First-principles data

formula & space group & functional & result \\
\hline
CsNa3Li12Ge4O16 & I4/m & DFT-r2SCAN & rms displacement at 298 K (Cs, c) 0.098 Å; rms displacement at 298 K (Cs, perpendicular to c) 0.100 Å; rms displacement at 298 K (Na, c) 0.149 Å; rms displacement at 298 K (Na, perpendicular to c) 0.156 Å; rms displacement at 298 K (Li, c) 0.106 Å; rms displacement at 298 K (Li, perpendicular to c) 0.117 Å \\
CuMgP2O7 & P-1 & DFT-r2SCAN & rms displacement at 298 K (Cu, a) 0.081 Å; rms displacement at 298 K (Cu, b) 0.069 Å; rms displacement at 298 K (Cu, c) 0.107 Å; rms displacement at 298 K (Mg, a) 0.075 Å; rms displacement at 298 K (Mg, b) 0.070 Å; rms displacement at 298 K (Mg, c) 0.085 Å \\
CuMg2O3 & C2/m & DFT-r2SCAN & rms displacement at 298 K (O, a) 0.068 Å; rms displacement at 298 K (O, b) 0.066 Å; rms displacement at 298 K (O, c) 0.075 Å \\
Ca2NiCoSi4O12 & C2 & r²SCAN+U & rms displacement at 298 K (Co, a) 0.069 Å; rms displacement at 298 K (Co, b) 0.072 Å; rms displacement at 298 K (Co, c) 0.067 Å; rms displacement at 298 K (Si, a) 0.060 Å; rms displacement at 298 K (Si, b) 0.065 Å; rms displacement at 298 K (Si, c) 0.060 Å \\
K6Na3AlSb4 & P63/mmc & r²SCAN+rVV10 & rms displacement at 298 K (Sb, c) 0.142 Å; rms displacement at 298 K (Sb, perpendicular to c) 0.124 Å \\
NdPS & Pnma & DFT-r2SCAN & rms displacement at 298 K (S, a) 0.078 Å; rms displacement at 298 K (S, b) 0.074 Å; rms displacement at 298 K (S, c) 0.084 Å \\
Mg5ZnN4 & Pmmn & DFT-r2SCAN & rms displacement at 298 K (N, a) 0.072 Å; rms displacement at 298 K (N, b) 0.079 Å; rms displacement at 298 K (N, c) 0.068 Å \\
La2YScO6 & P21/c & DFT-r2SCAN & rms displacement at 298 K (Sc, a) 0.065 Å; rms displacement at 298 K (Sc, b) 0.064 Å; rms displacement at 298 K (Sc, c) 0.064 Å; rms displacement at 298 K (O, a) 0.089 Å; rms displacement at 298 K (O, b) 0.090 Å; rms displacement at 298 K (O, c) 0.093 Å \\